- W2InLuO8 [P-3m1], fixed ScInW2O8 cell: DD-r2SCANH (remark: doubtful: the result may owe much to the strain of another method's geometry) calculated band gap 5.98 eV
- molybdenum tetrafluoride (MoF4) [P1]: HSE06 calculated band gap 2.98 eV